Task: estimate the Boltzmann equation in the hybrid HSE06 result for wurtzite ZnS (P63mc) (temperature: 800).
Answer: mean width of the phonons, as a share of their frequency, at 800 K by the Boltzmann equation in HSE06 6.03 %